crystal; symmetry; theory; remark; result
L12 Pd3La; -; PBE; -; "conventional cell volume 76.96 Å³; number of formula units Z 1; volume per atom 19.24 Å³"
Bi2SnMg4Ca; No. 194; HSE06; -; "conventional cell volume 463.0 Å³; number of atoms in the cell 16"
In3Pt2Mg; No. 26; r2SCAN; -; "conventional cell volume 238.9 Å³; number of formula units Z 2"
ZnO; F-43m; r2SCAN; -; conventional cell volume (Z = 4) 95.00 Å³
ordered HgSe0.2Te0.8; No. 44; r2SCAN; -; "conventional cell volume 684.7 Å³; number of atoms in the cell 20"
CuGe2Sb2As; No. 8; PBEsol; -; conventional cell volume (Z = 2) 304.0 Å³
NaAuBr4; P21/c; r2SCAN+rVV10; -; "conventional cell volume 344.5 Å³; number of atoms in the cell 12"
InAgTe2; No. 160; PET-OMAD-S (machine-learned potential); -; "conventional cell volume (hexagonal axes) 399.6 Å³; number of atoms in the cell 12; volume per atom 33.30 Å³"
WFe4; Fmmm; PET-OMat-S (machine-learned potential); -; "conventional cell volume 247.6 Å³; number of atoms in the cell 20"
Nb; No. 70; GFN1-xTB (tight binding); doubtful: it relaxed to a cell whose proportions differ from the given one's by over 8%; "conventional cell volume 157.6 Å³; number of atoms in the cell 8"
Ag4KCsRb2Te4; No. 12; PBEsol+D3; -; "conventional cell volume 787.4 Å³; number of atoms in the cell 24"
CsMgP; P4/nmm; HSE06; -; "conventional cell volume 176.0 Å³; number of atoms in the cell 6; volume per atom 29.34 Å³"
ScLiCs2Br6; No. 166; r2SCAN+rVV10; -; "conventional cell volume (hexagonal axes, Z = 6) 1884 Å³; volume per atom 31.40 Å³"
CdTa8; No. 139; HSE06; -; "conventional cell volume 329.9 Å³; number of formula units Z 2"
Os2WMg; No. 225; r2SCAN; -; "conventional cell volume 236.0 Å³; number of formula units Z 4"
AuAgCs4PAs; No. 8; rev-vdW-DF2; -; "conventional cell volume 573.5 Å³; number of atoms in the cell 16; volume per atom 35.84 Å³"
SnZnCu2S3Se; No. 5; r2SCAN; -; "conventional cell volume (Z = 4) 659.1 Å³; volume per atom 20.60 Å³"
InLa2Te; No. 63; SCAN+rVV10; -; conventional cell volume (16 atoms) 531.6 Å³
CoB2O4; Cc; r2SCAN+U; -; "conventional cell volume 234.9 Å³; number of atoms in the cell 28"
Fe3CrTa4; No. 123; PBEsol; -; conventional cell volume (Z = 1) 111.6 Å³
Zr2Ag2AlGa; P-6m2; HSE12s; -; "conventional cell volume 111.3 Å³; number of atoms in the cell 6; volume per atom 18.54 Å³"
Fe10ScY; No. 47; r2SCAN; -; conventional cell volume (12 atoms) 173.5 Å³
Al3Ni2Co; No. 123; r2SCAN; -; "conventional cell volume 69.42 Å³; number of formula units Z 1; volume per atom 11.57 Å³"
Ga3PBi2; P4/mmm; MS-PBEl; -; "conventional cell volume 133.7 Å³; number of atoms in the cell 6"